Computed values

DFT (r2SCAN) run on Rb₃GdLu₂O₆ (P6₃/mcm, hexagonal) finished: cell volume (24 atoms) = 400.6 Å³
rev-vdW-DF2 run on AsTe₂ (C2/m, monoclinic) finished: cell volume (12 atoms) = 347.8 Å³
r²SCAN+U run on Bi₄CoFe₃O₁₂ (P1, triclinic) finished: cell volume (Z = 1) = 269.6 Å³, volume per atom = 13.48 Å³
rigid-ion Morse (force field) run on cubic BaSnO₃ finished: cell volume (5 atoms) = 70.20 Å³
DFT-PBEsol run on AlN (F4̄3m, cubic) finished: cell volume = 83.89 Å³, number of atoms in the cell = 8
PET-MAD-S 1.6 (machine-learned potential) run on BaSrCd₂Sb₂Br₂ (P2/m, monoclinic) finished: cell volume = 542.8 Å³, number of formula units Z = 2
PET-OMat-S (machine-learned potential) run on TiWPtCu (P4mm, tetragonal) finished: cell volume (Z = 1) = 59.72 Å³
DFT-PBEsol run on ordered Rb₀.₅Na₀.₅PbAs (P3m1, trigonal) finished: cell volume = 187.6 Å³, number of atoms in the cell = 6
DFT (r2SCAN) run on SnSi₃Ge₂N₈ (Pm, monoclinic) finished: cell volume = 167.6 Å³, number of formula units Z = 1
DFT (r2SCAN) run on LiGdCu₈Mg₂Si₄Te₄Se₁₂ (Pm, monoclinic) finished: cell volume (Z = 1) = 744.0 Å³
r²SCAN+rVV10 run on BaAc2Te4 (I-42d) finished: cell volume (28 atoms) = 1026 Å³
revPBE run on dhcp Al (P6₃/mmc, hexagonal) finished: cell volume (4 atoms) = 67.31 Å³
r²SCAN+rVV10 run on ordered LaAl₀.₅Ga₀.₅O₃ (R3̄, rhombohedral) finished: cell volume (hexagonal axes, 30 atoms) = 337.8 Å³
r²SCAN+rVV10 run on NbTi₂SSe₅ (P3m1, trigonal) finished: cell volume = 194.3 Å³, number of atoms in the cell = 9
DFT-PBEsol run on Sn3CSi6 (Cm) finished: cell volume = 430.6 Å³, number of formula units Z = 2
DFT (r2SCAN) run on CsCoC₄O₄ (I4̄, tetragonal) finished: cell volume (Z = 2) = 371.0 Å³
DFT (r2SCAN) run on Ca₈Al₃ (P1̄, triclinic) finished: cell volume = 706.4 Å³, number of atoms in the cell = 22
DFT-PBEsol run on Ba₃OTe₂ (P3̄m1, trigonal) finished: cell volume (6 atoms) = 201.2 Å³
DFT-PBE run on wurtzite InN (P6₃mc, hexagonal) finished: cell volume = 64.49 Å³, number of formula units Z = 2, volume per atom = 16.12 Å³
PET-OMat-S (machine-learned potential) run on Sn3GeSi2N8 (Pm) finished: cell volume (14 atoms) = 196.6 Å³
DFT (r2SCAN) run on IrPt₄ (I4/m, tetragonal) finished: cell volume = 150.6 Å³, number of formula units Z = 2
DFT (r2SCAN) run on Cs₂KMoBr₆ (Fm3̄m, cubic) finished: cell volume (40 atoms) = 1485 Å³
DFT-PBEsol run on Co2PtNi (Cmmm) finished: cell volume = 94.15 Å³, number of formula units Z = 2
DFT-PBE run on ordered Ge₀.₇₅Si₀.₂₅ (C2/m, monoclinic) finished: cell volume = 368.9 Å³, number of atoms in the cell = 16, volume per atom = 23.06 Å³
DFT-PBEsol run on rhombohedral ScCuO₂ finished: cell volume (hexagonal axes, Z = 3) = 151.3 Å³
PBE+D3 run on CrB-type PrNi finished: cell volume = 173.0 Å³, number of atoms in the cell = 8
EAM (force field) run on Co4Ni3Pd (P-6m2) finished: cell volume = 92.83 Å³, number of formula units Z = 1, volume per atom = 11.60 Å³
SevenNet-l3i5 (machine-learned potential) run on Ag₂GeS₃ (Cmc2₁, orthorhombic) finished: cell volume (Z = 4) = 553.4 Å³
MACE-MPA-0 (machine-learned potential) run on YMn₂PbSi (I4mm, tetragonal) (remark: not the ground state) finished: cell volume (Z = 2) = 192.9 Å³
hybrid DFT (HSE06) run on Cs₄BiCu₆SbF₂₂ (Cm, monoclinic) finished: cell volume = 1203 Å³, number of formula units Z = 2, volume per atom = 17.69 Å³
MACE-MPA-0 (machine-learned potential) run on CaAg2Sn3 (P6/mmm) finished: cell volume = 158.8 Å³, number of atoms in the cell = 6
rev-vdW-DF2 run on Zn₂In₂S₅ (R3m, rhombohedral) finished: cell volume (hexagonal axes) = 599.8 Å³, number of formula units Z = 3